Calculated properties

* Sc2Te3 (R-3, No. 148): r²SCAN+rVV10 shifted to the HSE06 gap refractive index extrapolated to infinite wavelength 3.32, optical permittivity ε_opt 11.0, 589 nm refractive index 3.92, optical anisotropy Δn in the long-wavelength limit 0.005, birefringence (λ = 589 nm) 1.031, direct absorption edge (α = 1 μm⁻¹) 1.13 eV
* Ba3Hf2ZrO9 (P-3m1, No. 164): r²SCAN shifted to the HSE06 gap refractive index extrapolated to infinite wavelength 2.02, optical permittivity ε_opt 4.08, 589 nm refractive index 2.06, optical anisotropy Δn in the long-wavelength limit 0.000, birefringence (λ = 589 nm) 0.000, νd 40
* CsHgNpS3 (Cmcm, No. 63): r²SCAN+rVV10 shifted to the HSE06 gap refractive index extrapolated to infinite wavelength 2.34, optical permittivity ε_opt 5.47, 589 nm refractive index 2.55, optical anisotropy Δn in the long-wavelength limit 0.249, birefringence (λ = 589 nm) 0.515, direct absorption edge (α = 1 μm⁻¹) 2.27 eV
* LiYMg2S4 (P2/m): r²SCAN shifted to the HSE06 gap refractive index extrapolated to infinite wavelength 2.29, optical permittivity ε_opt 5.22, 589 nm refractive index 2.38, optical anisotropy Δn in the long-wavelength limit 0.051, birefringence (λ = 589 nm) 0.060, direct absorption edge (α = 1 μm⁻¹) 4.06 eV